DFT results

With r2SCAN+U, we obtain for SrFeOsO6 in P312, No. 149 a 3d-projected electron count per Fe site in the occupied bands of 5.6, an occupied Fe 3d band centre relative to E_F of -6.37 eV, a 5d-projected electron count per Os site in the occupied bands of 4.8, an occupied Os 5d band centre relative to E_F of -6.31 eV, a 2p-projected electron count per O site in the occupied bands of 4.9 and an occupied O 2p band centre relative to E_F of -3.77 eV.
With r2SCAN, we obtain for aluminum phosphate tridymite in P63mc, No. 186 a 3p-projected electron count per Al site in the occupied bands of 0.7, a DOS-weighted average of E − E_VBM over occupied Al 3p states of -4.57 eV, a 3p-projected electron count per P site in the occupied bands of 1.0, a DOS-weighted average of E − E_VBM over occupied P 3p states of -5.36 eV, a 2p-projected electron count per O site in the occupied bands of 5.2 and a DOS-weighted average of E − E_VBM over occupied O 2p states of -2.84 eV.
Calculations on C7H16N2O9 in P21212, No. 18 with r2SCAN+rVV10 yield a 2p-projected electron count per N site in the occupied bands of 4.0 and a DOS-weighted average of E − E_VBM over occupied N 2p states of -6.86 eV.
With r2SCAN+U, we obtain for Rb4KPu3O12 in I4/m, No. 87 a 4p-projected electron count per Rb site in the occupied bands of 5.9, a DOS-weighted average of E − E_VBM over occupied Rb 4p states of -9.44 eV, a 3p-projected electron count per K site in the occupied bands of 5.9, a DOS-weighted average of E − E_VBM over occupied K 3p states of -12.03 eV, a 6d-projected electron count per Pu site in the occupied bands of 1.7 and a DOS-weighted average of E − E_VBM over occupied Pu 6d states of -3.55 eV.
Calculations on C38H34Br2P2Pd in P-1 with r2SCAN+rVV10 yield a 4p-projected electron count per Br site in the occupied bands of 5.5 and a DOS-weighted average of E − E_VBM over occupied Br 4p states of -1.36 eV.
Calculations on Sc2Ni3IrGe4 in P-4m2, No. 115 with r2SCAN yield a 3d-projected electron count per Sc site in the occupied bands of 1.9, an occupied Sc 3d band centre relative to E_F of -2.25 eV, a 3d-projected electron count per Ni site in the occupied bands of 8.9, an occupied Ni 3d band centre relative to E_F of -2.46 eV, a 5d-projected electron count per Ir site in the occupied bands of 8.1 and an occupied Ir 5d band centre relative to E_F of -3.47 eV.
Calculations on MoFe2ZnN in P4/mmm with r2SCAN yield a 4d-projected electron count per Mo site in the occupied bands of 5.5, an occupied Mo 4d band centre relative to E_F of -2.83 eV, a 3d-projected electron count per Fe site in the occupied bands of 6.7, an occupied Fe 3d band centre relative to E_F of -2.95 eV, a 3d-projected electron count per Zn site in the occupied bands of 9.9 and an occupied Zn 3d band centre relative to E_F of -7.45 eV.
Calculations on Sr2Co2Ge2N in C2/m, No. 12 with r2SCAN yield a 3d-projected electron count per Co site in the occupied bands of 7.7, an occupied Co 3d band centre relative to E_F of -2.58 eV, a 4s-projected electron count per Ge site in the occupied bands of 1.6, an occupied Ge 4s band centre relative to E_F of -8.79 eV, a 4p-projected electron count per Ge site in the occupied bands of 3.4 and an occupied Ge 4p band centre relative to E_F of -2.65 eV.
With r2SCAN, we obtain for AgZn3Ga3 in P63/m, No. 176 a 4d-projected electron count per Ag site in the occupied bands of 9.8, an occupied Ag 4d band centre relative to E_F of -5.84 eV, a 3d-projected electron count per Zn site in the occupied bands of 10, an occupied Zn 3d band centre relative to E_F of -7.97 eV, a 4s-projected electron count per Ga site in the occupied bands of 1.3 and an occupied Ga 4s band centre relative to E_F of -5.70 eV.
With r2SCAN, we obtain for La8Co3Zn2 in P2/m, No. 10 a 5d-projected electron count per La site in the occupied bands of 2.4, an occupied La 5d band centre relative to E_F of -1.46 eV, a 4f-projected electron count per La site in the occupied bands of 0.2, an occupied La 4f band centre relative to E_F of -1.38 eV, a 3d-projected electron count per Co site in the occupied bands of 7.9 and an occupied Co 3d band centre relative to E_F of -1.74 eV.
Calculations on La2Ni3Si in P63/mmc, No. 194 with r2SCAN yield a 5d-projected electron count per La site in the occupied bands of 2.5, an occupied La 5d band centre relative to E_F of -2.51 eV, a 4f-projected electron count per La site in the occupied bands of 0.3, an occupied La 4f band centre relative to E_F of -1.62 eV, a 3d-projected electron count per Ni site in the occupied bands of 8.8 and an occupied Ni 3d band centre relative to E_F of -1.90 eV.
With r2SCAN+rVV10, we obtain for C12H17NO4 in P-1, No. 2 a 2p-projected electron count per C site in the occupied bands of 2.7, a DOS-weighted average of E − E_VBM over occupied C 2p states of -5.28 eV, a 1s-projected electron count per H site in the occupied bands of 0.6, a DOS-weighted average of E − E_VBM over occupied H 1s states of -5.76 eV, a 2p-projected electron count per O site in the occupied bands of 4.7 and a DOS-weighted average of E − E_VBM over occupied O 2p states of -3.84 eV.
With r2SCAN, we obtain for Zr3Co8Ir in R3m, No. 160 a 4d-projected electron count per Zr site in the occupied bands of 3.2, an occupied Zr 4d band centre relative to E_F of -2.74 eV, a 3d-projected electron count per Co site in the occupied bands of 7.8, an occupied Co 3d band centre relative to E_F of -2.68 eV, a 5d-projected electron count per Ir site in the occupied bands of 8.1 and an occupied Ir 5d band centre relative to E_F of -2.87 eV.
Calculations on C6H6BNO4 in P21/c, No. 14 with r2SCAN+rVV10 yield a 2p-projected electron count per O site in the occupied bands of 4.7, a DOS-weighted average of E − E_VBM over occupied O 2p states of -3.47 eV, a 2p-projected electron count per N site in the occupied bands of 2.0 and a DOS-weighted average of E − E_VBM over occupied N 2p states of -7.63 eV.
Calculations on Nb9Te8 in P1, No. 1 with r2SCAN yield a 4d-projected electron count per Nb site in the occupied bands of 4.3, an occupied Nb 4d band centre relative to E_F of -2.28 eV, a 5s-projected electron count per Te site in the occupied bands of 1.7, an occupied Te 5s band centre relative to E_F of -12.08 eV, a 5p-projected electron count per Te site in the occupied bands of 4.2 and an occupied Te 5p band centre relative to E_F of -3.80 eV.
With r2SCAN+rVV10, we obtain for wurtz-kesterite Ag2CdSnS4 a 5p-projected electron count per Sn site in the occupied bands of 2.0, a 3p-projected electron count per S site in the occupied bands of 4.9 and a DOS-weighted average of E − E_VBM over occupied S 3p states of -2.91 eV.
Calculations on CaMnFeF6 in P42nm, No. 102 with r2SCAN+U yield a 3d-projected electron count per Mn site in the occupied bands of 5.1, a DOS-weighted average of E − E_VBM over occupied Mn 3d states of -2.68 eV, a 3d-projected electron count per Fe site in the occupied bands of 6.1, a DOS-weighted average of E − E_VBM over occupied Fe 3d states of -3.36 eV, a 2p-projected electron count per F site in the occupied bands of 5.8 and a DOS-weighted average of E − E_VBM over occupied F 2p states of -5.20 eV.
Calculations on LuB2C in Pbam, No. 55 with r2SCAN yield a 2p-projected electron count per C site in the occupied bands of 3.3 and an occupied C 2p band centre relative to E_F of -5.39 eV.
With r2SCAN, we obtain for BaCo4Ge6 in I-42m, No. 121 a 4p-projected electron count per Ge site in the occupied bands of 2.8 and an occupied Ge 4p band centre relative to E_F of -3.60 eV.
Calculations on NiPd5Ga2 in Pbam, No. 55 with r2SCAN yield a 4p-projected electron count per Ga site in the occupied bands of 2.0 and an occupied Ga 4p band centre relative to E_F of -4.04 eV.
With r2SCAN+rVV10, we obtain for Cs3HICl in P21/m a 5p-projected electron count per Cs site in the occupied bands of 6.0, a DOS-weighted average of E − E_VBM over occupied Cs 5p states of -8.40 eV, a 1s-projected electron count per H site in the occupied bands of 1.7, a DOS-weighted average of E − E_VBM over occupied H 1s states of -0.16 eV, a 5p-projected electron count per I site in the occupied bands of 5.7 and a DOS-weighted average of E − E_VBM over occupied I 5p states of -2.00 eV.
Calculations on Ca3Th2PuP6 in C2/m with r2SCAN+rVV10 yield a 6d-projected electron count per Th site in the occupied bands of 2.5, a 5f-projected electron count per Th site in the occupied bands of 0.5, a DOS-weighted average of E − E_VBM over occupied Th 5f states of -1.04 eV, a 6d-projected electron count per Pu site in the occupied bands of 2.5, a 5f-projected electron count per Pu site in the occupied bands of 5.0 and a DOS-weighted average of E − E_VBM over occupied Pu 5f states of -1.40 eV.
Calculations on Li3AuI4 in Pmn21, No. 31 with r2SCAN+rVV10 yield a 5d-projected electron count per Au site in the occupied bands of 9.9, a DOS-weighted average of E − E_VBM over occupied Au 5d states of -2.07 eV, a 5p-projected electron count per I site in the occupied bands of 5.6 and a DOS-weighted average of E − E_VBM over occupied I 5p states of -2.04 eV.
Calculations on HfVN in P4/nmm, No. 129 with r2SCAN yield a 5d-projected electron count per Hf site in the occupied bands of 2.5, an occupied Hf 5d band centre relative to E_F of -3.80 eV, a 3d-projected electron count per V site in the occupied bands of 3.9, an occupied V 3d band centre relative to E_F of -1.54 eV, a 2p-projected electron count per N site in the occupied bands of 4.1 and an occupied N 2p band centre relative to E_F of -5.43 eV.